Simulation summary

Calculations on orthorhombic LaBi₂ (Cmcm) with r2SCAN+rVV10 yield a cell volume V (12 atoms) of 382.2 Å³.